Computed values

## Zr<sub>x</sub>Ni<sub>1−x</sub>O<sub>2</sub> (x = 0.938) (space group No. 14), random substitutional alloy
r2SCAN meta-GGA results
average Zr–O bond length: 2.16 Å
average Ni–O bond length: 2.09 Å

## IrAs<sub>2.25</sub>P<sub>0.75</sub> (space group No. 204), random substitutional alloy
r2SCAN meta-GGA results
average Ir–As bond length: 2.45 Å
average Ir–P bond length: 2.37 Å
mean nearest-neighbour As–As distance: 2.50 Å
average As–P bond length: 2.45 Å
mean nearest-neighbour P–P distance: 2.38 Å

## V<sub>x</sub>Mn<sub>1−x</sub>O<sub>2</sub> (x = 0.25) (space group No. 136), random substitutional alloy
r²SCAN+U results
average V–O bond length: 1.91 Å
average Mn–O bond length: 1.89 Å

## SrSi0.375Ge0.625O3 (space group C2/c), random alloy
r2SCAN meta-GGA results
average Si–O bond length: 1.64 Å
average Ge–O bond length: 1.75 Å

## AgGa0.733In0.267O2 (space group R-3m), random alloy
r2SCAN meta-GGA results
average Ga–O bond length: 2.01 Å
average In–O bond length: 2.15 Å

## LuV<sub>x</sub>Cr<sub>1−x</sub>O<sub>3</sub> (x = 0.5) (space group No. 62), random substitutional alloy
r²SCAN+U results
average V–O bond length: 2.01 Å
average Cr–O bond length: 1.99 Å